Calculated properties

| Formula | Symmetry | Method | Result |
|---|---|---|---|
| half-Heusler TiPtGe | F4̄3m | DFT-LDA | unit-cell volume 202.4 Å³; number of formula units Z 4; volume per atom 16.87 Å³ |
| In₅Al₃P₄Sb₄ | R3m | r²SCAN | unit-cell volume (hexagonal axes) 1351 Å³; number of formula units Z 3 |
| La2Rh4PtBi3 | P-4m2 | r²SCAN | unit-cell volume (Z = 1) 221.6 Å³ |
| Mg₅HgO₆ | P2/m | GGA-PBEsol | unit-cell volume 123.2 Å³; number of atoms in the cell 12 |
| InS | I4/mmm | r2SCAN+rVV10 | unit-cell volume (Z = 4) 175.9 Å³ |
| HgCd₃SeTe₃ | P3m1 | PBEsol+D3(BJ) | unit-cell volume 251.2 Å³; number of formula units Z 1 |
| Zr₅Pb₃P | P6₃/mcm | r²SCAN | unit-cell volume (Z = 2) 395.1 Å³ |
| Y₂C₃Sb | R3̄m | r2SCAN+rVV10 | unit-cell volume (hexagonal axes, Z = 3) 350.3 Å³; volume per atom 19.46 Å³ |